Computed values

Calculations on w-indium(III) nitride with PET-MAD-S 1.6 (machine-learned potential) yield a unit-cell volume (4 atoms) of 62.19 Å³.
Calculations on Al4PAs2Sb [Cm] with GGA-PBEsol yield a unit cell volume of 378.5 Å³ and a number of formula units Z of 2.
With r²SCAN, we obtain for Ba3CaH7 [Cmcm] a cell volume of 900.2 Å³ and a number of atoms in the cell of 44.
With r²SCAN, we obtain for InNbF6 [R-3m] a unit cell volume (hexagonal axes, 24 atoms) of 415.2 Å³.
With r²SCANh, we obtain for CuHg8Zn7O16 [C2/m] a unit cell volume (64 atoms) of 837.8 Å³.
With MACE-MPA-0 (machine-learned potential), we obtain for CuAgIn2S2Se2 [P1] a unit-cell volume (8 atoms) of 202.4 Å³.
With PET-OMat-S (machine-learned potential), we obtain for IrPtSi2 [P4/mmm] a unit cell volume of 56.19 Å³ and a number of atoms in the cell of 4.
Calculations on SrPbCl6 [R-3] with r²SCAN yield a cell volume (hexagonal axes) of 747.4 Å³, a number of formula units Z of 3 and a volume per atom of 31.14 Å³.
Calculations on Sb4SeTe5 [Cm] with PBE+D3(BJ) yield a unit cell volume of 601.9 Å³ and a number of formula units Z of 2.
With PBE+U, we obtain for Cs2V4O9 [P42/m] a unit-cell volume of 534.6 Å³ and a number of formula units Z of 2.
Calculations on TiVN2 [P4/mmm] with optPBE-vdW yield a unit cell volume of 36.98 Å³, a number of formula units Z of 1 and a volume per atom of 9.245 Å³.
Calculations on Cu3ScS3 [P63/mmc] with r²SCAN yield a conventional cell volume (Z = 2) of 231.1 Å³.